Simulation summary

r²SCAN predicts that Y$_{2}$Rh$_{3}$Sn$_{5}$ in Cmc2$_{1}$ has a conventional cell volume (Z = 4) of 840.4 Å³.

GGA-PBEsol predicts that IrCoAl$_{2}$ in P4/mmm has a unit cell volume of 49.45 Å³ and a number of formula units Z of 1.

r²SCAN predicts that YAl$_{4}$ in Cmmm has a conventional cell volume (Z = 4) of 385.2 Å³.

BLYP predicts that AgAuTe$_{4}$ in P2/c has a volume of the conventional unit cell (Z = 2) of 410.8 Å³.